Q: What does rMS-RPBEl give for GeSi7C7Sn (space group R3m)?
A: The DOS within ~0.4 eV of EF is 0.089 states/eV per atom.

Q: What does SCAN+rVV10 give for Mo3PbO8 (space group Immm)?
A: The DOS within ~0.4 eV of EF is 0.264 states/eV per atom, the spin polarisation of the electronic states near the Fermi level is 82.95 % and the largest on-site spin moment is 1.512 μ_B.

Q: What does r2SCAN give for a neutral Pt antisite on the Ti site (Pt(Ti)) (13-fold site) in Ti3Pt4Si4 (space group C2/m) (cell size N_atoms = 33)?
A: The DOS within ~0.4 eV of EF is 0.506 states/eV per atom.

Task: estimate the vdW-DF2 result for Cu2CrSiSe4 (space group Pmn2_1) ((100) in-plane biaxial strain of +1.2%).
Answer: DOS within ~0.4 eV of EF 0.379 states/eV per atom, spin polarisation of the electronic states near the Fermi level 98.39 % and largest on-site spin moment 3.585 μ_B

Q: What does r2SCAN+rVV10 give for Mn2Pd3Ag4Au2 (space group C2/m) (FM state)?
A: The DOS within ~0.4 eV of EF is 0.334 states/eV per atom, the spin polarisation of the electronic states near the Fermi level is -17.63 % and the largest on-site spin moment is 4.378 μ_B.

Q: What does r2SCAN give for a neutral missing Pt atom (v(Pt)) in MnFe2PtNi2 (space group Pmmm) (cell size N_atoms = 36)?
A: The DOS within ~0.4 eV of EF is 0.640 states/eV per atom, the cell spin magnetic moment is 0.000 μ_B and the largest on-site spin moment is 3.816 μ_B.

Task: estimate the mBEEF result for NbMo2SiC4 (space group P3m1) (P3m1 order with 20% unlike pairs).
Answer: DOS within ~0.4 eV of EF 0.465 states/eV per atom

Task: estimate the r2SCAN+rVV10 result for Fe2RhPd (space group P4/mmm).
Answer: DOS within ~0.4 eV of EF 0.611 states/eV per atom and largest on-site spin moment 3.386 μ_B

Q: What does mBEEF give for Ni3Ga2Al (space group P4/mmm)?
A: The DOS within ~0.4 eV of EF is 0.435 states/eV per atom.

Q: What does HSE03 give for a neutral Ru antisite on the Ti site (Ru(Ti)) (next to 1 Al, 8 Ru and 5 Ti) in Ti5Ru8Al3 (space group P2/m) (cell size N_atoms = 32)?
A: The DOS within ~0.4 eV of EF is 0.389 states/eV per atom.

Task: estimate the r2SCAN result for Fe substituting for Pt in PtAuAgZn (space group P4mm) (1 in 8).
Answer: DOS within ~0.4 eV of EF 0.295 states/eV per atom, spin polarisation of the electronic states near the Fermi level -9.67 %, cell spin magnetic moment 3.258 μ_B and largest on-site spin moment 3.220 μ_B

Task: estimate the PBEsol result for Nb substituting for Ti in Ti2InAl (space group P4/mmm) (1 in 16).
Answer: DOS within ~0.4 eV of EF 0.798 states/eV per atom

Q: What does r2SCAN+rVV10 give for Ca2NiSn2 (space group C2/m)?
A: The DOS within ~0.4 eV of EF is 0.501 states/eV per atom.

Task: estimate the MS0 result for a neutral Bi self-interstitial (Bi(i)) in Au3InSnBi (space group R3) (cell size N_atoms = 24) (remark: doubtful: the cells may differ in a second way, such as a distortion that only some of them made, so their differences needn't come from the stated change).
Answer: DOS within ~0.4 eV of EF 0.384 states/eV per atom

Task: estimate the PBEsol result for titanium monosulfide (TiS) (space group P-6m2).
Answer: DOS within ~0.4 eV of EF 0.313 states/eV per atom

Task: estimate the rVV10 result for a neutral S vacancy (site 7 of 10) in TiSn3NbS10 (space group P3m1) (45-atom cell).
Answer: DOS within ~0.4 eV of EF 0.254 states/eV per atom

Task: estimate the BEEF-vdW result for a Fe-for-Cr substitution (Fe(Cr)) in CrPd9Ag2 (space group P4/mmm) (site fraction 1/4) (remark: not the ground state).
Answer: DOS within ~0.4 eV of EF 1.086 states/eV per atom, spin polarisation of the electronic states near the Fermi level 13.84 % and largest on-site spin moment 3.300 μ_B

Task: estimate the PBEsol result for NaCl-type aluminum antimonide.
Answer: DOS within ~0.4 eV of EF 0.492 states/eV per atom and maximum phonon frequency at Γ (simulation cell) 213.7 cm^-1

Task: estimate the HSE06 result for ScCoC2 (space group Amm2).
Answer: DOS within ~0.4 eV of EF 0.211 states/eV per atom, Voigt–Reuss–Hill shear modulus 98.32 GPa, Hill-averaged Young's modulus 252.6 GPa, Poisson's ratio from the Hill-averaged bulk and shear moduli 0.284, polycrystalline longitudinal sound velocity 7.950 km/s and polycrystalline transverse sound velocity 4.363 km/s

Task: estimate the PBEsol result for a S-for-Se substitution (S(Se)) in AgCu2MnSe4 (space group I-42m) (6.25% S doping).
Answer: DOS within ~0.4 eV of EF 0.518 states/eV per atom, spin polarisation of the electronic states near the Fermi level 46.52 %, cell spin magnetic moment 8.21 μ_B and largest on-site spin moment 2.614 μ_B

Task: estimate the WC result for Pt2Cu3Ni3 (space group Fmmm).
Answer: DOS within ~0.4 eV of EF 1.402 states/eV per atom and largest on-site spin moment 0.000 μ_B

Q: What does r2SCAN give for Cu2SnSiBr12 (space group P-1)?
A: The DOS within ~0.4 eV of EF is 0.352 states/eV per atom.

Task: estimate the HISS+SOC result for TaNb2Mo8 (space group C2/m) ((001) in-plane biaxial strain of -1%).
Answer: DOS within ~0.4 eV of EF 0.374 states/eV per atom

Q: What does BEEF-vdW give for AgGa6Sn (space group Amm2)?
A: The DOS within ~0.4 eV of EF is 0.376 states/eV per atom.

Q: What does LDA give for Ga substituting for Si (site 2 of 5) in SnSi5 (space group Cmc21) (1 in 30)?
A: The DOS within ~0.4 eV of EF is 0.082 states/eV per atom.

Q: What does r2SCAN give for a neutral missing Te atom (v(Te)) (next to 3 Ta) in ZrTaS2Te2 (space group P3m1) (cell size N_atoms = 24)?
A: The DOS within ~0.4 eV of EF is 0.354 states/eV per atom.

Q: What does r2SCAN give for Ag2CuNTe4 (space group P-42c)?
A: The DOS within ~0.4 eV of EF is 0.456 states/eV per atom and the ΔE vs. I-4 order is 7.620 meV/atom.

Q: What does r2SCAN give for Hf2TiMo9 (space group Immm)?
A: The DOS within ~0.4 eV of EF is 0.649 states/eV per atom, the Voigt–Reuss–Hill shear modulus is 84.15 GPa, the Hill-averaged Young's modulus is 223.6 GPa, the mixing energy relative to TiMo3 and HfMo3 in the Immm structure is 5.201 meV/atom, the Poisson's ratio from the Hill-averaged bulk and shear moduli is 0.329 and the polycrystalline longitudinal sound velocity is 5.548 km/s.

Task: estimate the PBEsol result for NaPdAu3C6N6 (space group P312) (remark: doubtful: the average over energy may be far from the value at the Fermi level itself, and can even change the other way).
Answer: DOS within ~0.4 eV of EF 0.328 states/eV per atom

Q: What does PBEsol give for Fe4Ir2GaGe (space group P-4m2)?
A: The DOS within ~0.4 eV of EF is 0.627 states/eV per atom, the spin polarisation of the electronic states near the Fermi level is -16.55 % and the largest on-site spin moment is 2.816 μ_B.

Q: What does WC give for ordered PdIn0.75Al0.25 (space group P4/mmm) (remark: doubtful)?
A: The DOS within ~0.4 eV of EF is 0.325 states/eV per atom.

Q: What does HSE06 give for Pt2Ni3CuAl6 (space group Amm2)?
A: The DOS within ~0.4 eV of EF is 0.247 states/eV per atom.